Calculated properties

r2SCAN+rVV10 run on Sr2MnAs2 [Ibam] finished: electron band mass = 0.52 m₀
WC run on Na5InO4 [C2/m] finished: electron band mass = 0.32 m₀
HSE06+D3(BJ) run on CH3F2NOS [P-1] finished: electron band mass = 1.01 m₀
r2SCAN+U run on KMnCrF6 [P-31c] finished: electron band mass = 26.00 m₀
r2SCAN+rVV10 run on Cs3TeO4Cl [P-43m] finished: electron band mass = 0.71 m₀
DFT-r2SCAN run on AgLiWO4 [I-4] finished: electron band mass = 0.70 m₀
LDA (VWN) run on Zr2N2O [I4/mmm] (remark: doubtful) finished: electron band mass = 0.33 m₀
DFT-r2SCAN run on AgRhS2 [R-3m] finished: electron band mass = 0.32 m₀